tetragonal SnInAu (space group P4_2/mmc, no. 131) | r2SCAN | E_form: -0.18 eV/atom
Ba3Sr2In2 (space group R-3m) | r2SCAN | E_form: -0.37 eV/atom
AgInTe1.8Se0.2 (space group I-42d), random alloy | r²SCAN+rVV10 | E_form: -0.34 eV/atom
hexagonal SnAuCe (space group P6_3mc, no. 186) | r2SCAN | E_form: -0.90 eV/atom
tetragonal Sn3Ba4O10 (space group I4/mmm, no. 139) | PBEsol | E_form: -2.41 eV/atom
orthorhombic Ni2Ir2W3Mo (space group Fmm2, no. 42) | PBEsol | E_form: -0.13 eV/atom
orthorhombic GdTeBr (space group Pmmn, no. 59) | r²SCAN+rVV10 | E_form: -1.83 eV/atom
triclinic AgICl5 (space group P-1, no. 2) | r²SCAN+rVV10 | E_form: -0.41 eV/atom
tetragonal InPd5La4 (space group P4/mmm, no. 123) | r²SCAN-L (remark: doubtful: it includes the strain energy of another functional's geometry) | E_form: -0.69 eV/atom
CsZnTiCl6 (space group C2) | r²SCAN+U+rVV10 | E_form: -1.81 eV/atom
monoclinic Sr3B2S6 (space group C2/m, no. 12) | r2SCAN | E_form: -1.53 eV/atom
trigonal AlWC2 (space group P3m1, no. 156) | PET-OMat-S (machine-learned potential) | E_form: 0.28 eV/atom